ZnMoO₄ in I4₁/a by rVV10 -> unit cell volume (24 atoms) 282.9 Å³
C12F8N4S2 in C2/m by r2SCAN+rVV10 -> volume of the conventional unit cell 640.5 Å³, number of formula units Z 2, volume per atom 12.32 Å³
La2ZnO2 in I4/mmm by mBEEF -> unit cell volume 222.1 Å³, number of atoms in the cell 10
TiCo in Pm3̄m by DFT-PBEsol -> volume of the conventional unit cell 25.30 Å³, number of atoms in the cell 2
Hf2GaSb in P21 by r2SCAN+rVV10 -> unit cell volume 164.2 Å³, number of atoms in the cell 8, volume per atom 20.52 Å³
AgPtSbS₃ in P2₁2₁2₁ by DFT-r2SCAN -> conventional cell volume (Z = 4) 532.6 Å³
LuAu₂Si₂ in I4/mmm by TM -> volume of the conventional unit cell (10 atoms) 175.5 Å³
RbNa₂BO₃ in Pmmn by DFT-r2SCAN -> volume of the unit cell (Z = 2) 190.5 Å³
Al2S2Te in C2/m by HSE06+D3(BJ) -> unit-cell volume (Z = 4) 437.2 Å³, volume per atom 21.86 Å³
Al₅PtCo₂ in I4/mmm by DFT-HSE06 -> unit-cell volume (16 atoms) 209.4 Å³
Co₂Si in P6₃/mmc by DFT-r2SCAN -> unit-cell volume 62.07 Å³, number of atoms in the cell 6
AgMnO₄ in P2₁/c by DFT-r2SCAN -> volume of the unit cell (24 atoms) 323.0 Å³
TaNbC2 in P-3m1 by DFT-PBE -> unit cell volume 135.2 Å³, number of formula units Z 3
Ni₄Al₃ in I4/mmm by DFT-PBEsol -> conventional cell volume (Z = 2) 166.2 Å³
Ag₂GeS₃ in Cc by r2SCAN+rVV10 -> unit cell volume 504.0 Å³, number of formula units Z 4
Tl₃Cr₂PaSe₆ in C2/m by r2SCAN+rVV10 -> cell volume (Z = 2) 609.6 Å³